DFT results

formula & symmetry & theory & result \\
\hline
Cm$_2$SiCl$_2$ & #164 & r2SCAN+rVV10 & volume of the conventional unit cell 136.4 Å³; number of atoms in the cell 5; volume per atom 27.28 Å³ \\
CaZn$_2$Ga & #62 & r²SCAN & volume of the conventional unit cell 300.5 Å³; number of formula units Z 4 \\
GdAg$_3$ & #139 & r²SCAN & volume of the conventional unit cell (8 atoms) 164.6 Å³; volume per atom 20.58 Å³ \\
LaPt$_2$Si$_2$ & #139 & WC & volume of the conventional unit cell (10 atoms) 180.8 Å³ \\
Li$_2$LaYSe$_4$ & #10 & MACE-MPA-0 (machine-learned potential) & volume of the conventional unit cell (8 atoms) 198.3 Å³ \\
Cd$_2$ZnBeTe$_4$ & #121 & HSE06+D3 & volume of the conventional unit cell (16 atoms) 456.8 Å³ \\
LaAgF$_4$ & #123 & WC & volume of the conventional unit cell (Z = 1) 94.00 Å³ \\
CrCoAl & I4mm & WC & volume of the conventional unit cell 69.03 Å³; number of formula units Z 2; volume per atom 11.51 Å³ \\
ZnTiO$_3$ (zinc metatitanate) & #167 & SevenNet-0 (machine-learned potential) & volume of the conventional unit cell (hexagonal axes) 317.7 Å³; number of formula units Z 6; volume per atom 10.59 Å³ \\
α-titanium & - & vdW-DF3-opt2 & volume of the conventional unit cell 33.74 Å³; number of atoms in the cell 2 \\
InGaTiF$_6$ & #5 & r2SCAN+U & volume of the conventional unit cell 343.1 Å³; number of formula units Z 2; volume per atom 19.06 Å³ \\
ZrB$_{12}$ (zirconium dodecaboride) & #225 & optB88-vdW & volume of the conventional unit cell (Z = 4) 406.6 Å³ \\